First-principles data

Q: What does DFT (r2SCAN) give for Ho2Hf2O7 [Fd-3m]?
A: The unit cell volume is 1129 Å³ and the number of formula units Z is 8.